DFT results

| Formula | Symmetry | Theory | 400–700 nm absorption cross section per volume of a sphere in water in the small-particle limit [μm²/μm³] | 700–1350 nm absorption cross section per volume of a sphere in water in the small-particle limit [μm²/μm³] |
|---|---|---|---|---|
| V₂WRh₅ | Pbam | r2SCAN | 7.7 | 2.3 |
| TiIrZn₂ | P2₁/m | r2SCAN | 12 | 4.4 |
| LaNiIn4 | Pmma | r2SCAN | 12 | 3.5 |
| Zr3PdC | Cmcm | r2SCAN | 19 | 4.9 |
| Zr₂Rh₄Pd₂B | I4/mmm | r2SCAN | 7.7 | 2.6 |
| Y₂RuGaC | P4/mmm | r2SCAN | 14 | 6.4 |
| Ba₄Cu₃Al | Pmm2 | r2SCAN | 27 | 7.1 |
| Sc₄Pd₃Ga₁₆ | P4/mmm | r2SCAN | 11 | 3.2 |
| Sc₅AuGa₂ | I4/mcm | r2SCAN | 24 | 5.4 |
| MgAlGe | Pnma | r2SCAN | 7.9 | 4.1 |
| La₂Ir | Pnma | r2SCAN | 19 | 5.9 |
| Sr₂Cu₃Au | Fmmm | r2SCAN | 24 | 11 |
| Nb₁₄WIn | P4/mmm | r2SCAN | 13 | 3.2 |
| Sc₃NiRu₂ | Cmmm | r2SCAN | 16 | 7.4 |
| Mg₅In₂ | Ibam | r2SCAN | 7.2 | 2.2 |
| V₃Cr₂ | I4/mmm | r2SCAN | 8.4 | 4.9 |
| Ca₂NiAu₃Ga₄ | P-4m2 | r2SCAN | 24 | 4.5 |
| NbCuGa | Amm2 | r2SCAN | 15 | 3.7 |
| Y2Zn6Ge3 | P-62m | r2SCAN | 7.9 | 2.1 |
| MgZn₄Ga | F-43m | r2SCAN | 4.6 | 1.1 |
| Sc₅PdZn₄ | P4/mmm | r2SCAN | 20 | 8.0 |
| Ca6PtAu | Amm2 | r2SCAN | 55 | 6.4 |
| Mg6HgCd2 | P-62m | r2SCAN | 6.4 | 1.9 |
| CaZn₁₂ | I4/mmm | r2SCAN | 8.3 | 2.9 |